DFT results

We ran DFT (PBEsol) on Mn5Fe (Cm, no. 8) and found that its unit-cell volume (12 atoms) is 122.6 Å³. When SrAl4S7 (P63, no. 173) is calculated with DFT (r2SCAN), the volume of the conventional unit cell is 544.6 Å³ and the number of formula units Z is 2. We ran r2SCAN+rVV10 on Cu2As (P4/nmm) and found that its unit cell volume is 82.77 Å³ and its number of atoms in the cell is 6. We ran optB86b-vdW on CoTe (I-4m2) and found that its cell volume is 89.04 Å³, its number of formula units Z is 2 and its volume per atom is 22.26 Å³. When elemental bismuth-IV is calculated with DFT (PBE), the unit cell volume (16 atoms) is 521.8 Å³ and the volume per atom is 32.61 Å³. We ran DFT (PBEsol) on fluorite-type AuGa2 and found that its conventional cell volume is 225.1 Å³ and its number of atoms in the cell is 12. When Nb3Co (Pm-3n, no. 223) is calculated with DFT (r2SCAN), the unit cell volume is 129.2 Å³ and the number of formula units Z is 2. We ran DFT (r2SCAN) on Sc6CoNiIn4 (I4/mmm, no. 139) and found that its unit cell volume (Z = 2) is 485.6 Å³. We ran DFT (r2SCAN) on Ir2Sn2Sb (P63/mmc, no. 194) and found that its conventional cell volume is 207.3 Å³ and its number of atoms in the cell is 10. We ran DFT (PBEsol) on W3C (Pnma) and found that its volume of the unit cell is 206.0 Å³ and its number of formula units Z is 4. We ran DFT (r2SCAN) on Co3Al4 (Ia-3d, no. 230) and found that its volume of the conventional unit cell is 1420 Å³ and its number of atoms in the cell is 112. When SrSn2Te3 (C2/m, no. 12) is calculated with DFT (r2SCAN), the volume of the conventional unit cell is 413.3 Å³ and the number of atoms in the cell is 12. We ran DFT (r2SCAN) on V7Co6 (R-3m, no. 166) and found that its unit cell volume (hexagonal axes) is 457.5 Å³ and its number of atoms in the cell is 39. When chalcopyrite copper indium selenide is calculated with MACE-MPA-0 (machine-learned potential), the volume of the unit cell is 406.8 Å³, the number of atoms in the cell is 16 and the volume per atom is 25.43 Å³. We ran r2SCAN+U+rVV10 on KMoOCl4 (P4) and found that its cell volume V (Z = 1) is 176.9 Å³. When NiTa2H12 (P-1, no. 2) is calculated with rVV10, the cell volume V is 97.89 Å³ and the number of atoms in the cell is 15. We ran MACE-MPA-0+D3(BJ) (machine-learned potential) on SiGeN2O (P21) and found that its unit-cell volume is 128.7 Å³ and its number of formula units Z is 2. When α-MoB2 (P6/mmm) is calculated with hybrid DFT (HSE06), the cell volume V is 25.81 Å³, the number of atoms in the cell is 3 and the volume per atom is 8.605 Å³. We ran PET-OMAD-S (machine-learned potential) on AgAuSn (R-3m) and found that its volume of the conventional unit cell (hexagonal axes) is 378.2 Å³ and its number of formula units Z is 6. When Pd2PtNi3Ge2Si (Pm, no. 6) is calculated with DFT (PBE), the unit-cell volume (9 atoms) is 124.7 Å³. When Cu2In2Se3S (C2, no. 5) is calculated with r2SCAN+rVV10, the volume of the conventional unit cell is 373.4 Å³, the number of atoms in the cell is 16 and the volume per atom is 23.34 Å³. We ran DFT (r2SCAN) on HfZr3Co4Zn4 (Cm, no. 8) and found that its unit cell volume is 361.7 Å³ and its number of formula units Z is 2. When LaYFe2O6 (P4/mmm, no. 123) is calculated with PET-OMat-S (machine-learned potential), the unit cell volume is 119.9 Å³ and the number of atoms in the cell is 10. We ran DFT (PBEsol) on Rb2WClI2Br3 (Fmm2, no. 42) and found that its conventional cell volume is 1190 Å³ and its number of formula units Z is 4. We ran DFT (r2SCAN) on Ni2Cu3Pt3Al2 (Pm, no. 6) and found that its unit-cell volume (Z = 1) is 132.1 Å³ and its volume per atom is 13.21 Å³. When Hg4BeSTe4 (Cm, no. 8) is calculated with DFT (r2SCAN), the unit cell volume (20 atoms) is 618.4 Å³. We ran DFT (r2SCAN) on LiAlTaP3 (Ama2) (remark: doubtful: it relaxed to a cell whose proportions differ from the given one's by over 8%) and found that its unit cell volume (24 atoms) is 479.8 Å³ and its volume per atom is 19.99 Å³. We ran PBE+D3(BJ) on InBAsSb (R3m, no. 160) and found that its cell volume V (hexagonal axes, 12 atoms) is 251.0 Å³. We ran OFR2 on CaAg2Ge2 (I4/mmm, no. 139) and found that its cell volume (Z = 2) is 198.2 Å³ and its volume per atom is 19.82 Å³. We ran DFT (PBE) on ZrZn2In (P4/mmm, no. 123) and found that its unit cell volume is 74.57 Å³ and its number of formula units Z is 1. When Ti3MoGe2 (P-3m1) is calculated with vdW-DF-cx, the volume of the unit cell (Z = 1) is 91.21 Å³ and the volume per atom is 15.20 Å³. When ZnSnSe2 (P21/m) is calculated with r2SCAN+rVV10, the conventional cell volume (48 atoms) is 1199 Å³ and the volume per atom is 24.97 Å³.